Hg3UO6 [R-3], temperature: 300 by Boltzmann equation in PET-OMat, on a structure that the potential relaxed and DFT didn't => wave-like tunneling fraction of κL at 300 K from the Boltzmann transport equation with a machine learning potential 27.16 %, fraction of the scattering of heat-carrying phonons arising from four-phonon (4ph) processes at 300 K in a Boltzmann transport calculation with a machine learning interatomic potential (MLIP) 16.1 %, cutoff MFP giving half of the total lattice thermal conductivity at 300 K by the BTE with a machine-learned force field 8.6 nm, a-axis lattice thermal conductivity at 300 K (BTE, machine-learned potential) 1.07 W/(m K), κ_lat along the b axis at 300 K from the phonon Boltzmann equation with a machine-learned potential 1.07 W/(m K), lattice thermal conductivity κL in the c direction at 300 K from the phonon BTE with a machine learning interatomic potential 0.64 W/(m K)
GaPSe2S2 [#14], temperature: 300 by Boltzmann equation in PET-MAD, on a structure that the potential relaxed and DFT didn't => wave-like tunneling fraction of κL at 300 K from the Boltzmann transport equation with a machine learning potential 7.13 %, fraction of the scattering of heat-carrying phonons arising from four-phonon (4ph) processes at 300 K in a Boltzmann transport calculation with a machine learning interatomic potential (MLIP) 11.8 %, cutoff MFP giving half of the total lattice thermal conductivity at 300 K by the BTE with a machine-learned force field 19.1 nm, a-axis lattice thermal conductivity at 300 K (BTE, machine-learned potential) 1.69 W/(m K), κ_lat along the b axis at 300 K from the phonon Boltzmann equation with a machine-learned potential 1.06 W/(m K), lattice thermal conductivity κL in the c direction at 300 K from the phonon BTE with a machine learning interatomic potential 3.09 W/(m K)